Computed values

## AcPt2Pb in Pmma
r2SCAN results
mean Bader basin volume (Ac): 25.0 Å³
mean Bader basin volume (Pt): 21.6 Å³
mean Bader basin volume (Pb): 30.4 Å³

## Ba₂AgNi₃F₁₂ in C2/m, No. 12
r2SCAN+U results
mean Bader charge (Ag): 1.23 e
mean Bader charge (Ba): 1.75 e
mean Bader charge (Ni): 1.49 e
mean Bader charge (F): -0.77 e

## Ni₂RhCu in P4/mmm, No. 123
r2SCAN results
magnetisation: 0.57 T
spin polarisation at Fermi level: -39 %

## amorphous Hf46Al44La5Si5 oxide
r2SCAN+rVV10 results
remark: a learned potential made the glass
density: 6.62 g/cm³

## AuSeO₃ in P1̄, No. 2
BEEF-vdW results
remark: doubtful: it relaxed to a cell whose proportions differ from the given one's by over 8%
hole mass (harmonic mean over directions): 1.077 m_e

## FePt₅ in P4/mmm, No. 123
r2SCAN results
elastic constant (C11): 403 GPa
elastic constant (C12): 136 GPa
elastic constant (C13): 203 GPa
elastic constant (C33): 330 GPa
elastic constant (C44): 75.9 GPa
elastic constant (C66): 35.4 GPa

## CaMoF₆ in Fm3̄m, No. 225
PBEsol results
formation energy: -3.0 eV/atom

## K₂Cu in P6/mmm, No. 191
PBEsol results
remark: without LO-TO splitting
highest zone-center phonon: 133 cm-1

## VNi4Zn3 in P4/mmm
r2SCAN results
states at the Fermi level: 0.52 per eV per atom

## TiCoAl in P6₃/mmc, No. 194
EAM (force field) results
remark: doubtful: it relaxed to a cell whose proportions differ from the given one's by over 8%
bulk modulus: 92 GPa

## RuTe2 in Pa-3
r2SCAN results
highest polar longitudinal frequency: 260 cm-1

## titanite-type CaAlTaO₅, tantalum on the aluminum site (Ta(Al))
r2SCAN with HSE06 band edges results
remark: further charges may be stable
transition level above valence band (+2/0): 4.45 eV
transition level below conduction band (+2/0): 1.09 eV